CuS2O7 in P-1 by r2SCAN shifted to the HSE06 gap -> refractive index extrapolated to infinite wavelength 1.60, clamped-ion dielectric permittivity ε(∞) 2.56, index of refraction n for 589 nm light 1.62, static electronic birefringence 0.089, Δn at 589 nm 0.105, Abbe's number 43
Sc2Mn4Si3C3 in C2/c by DFT-r2SCAN -> band center ε_2p − EF of occupied C states -4.21 eV
C2/m TaAs2(20-1) on C2/c Ta2O5(110) by r2SCAN+rVV10 with HSE06 band edges (remark: this method failed a lab check: a barrier's change between two metals on one substrate) -> barrier height ΦBn 1.91 eV, barrier height ΦBp 2.78 eV
La8OsV7O32 in P1, (011) surface by DFT-r2SCAN -> surface energy 0.6 J m-2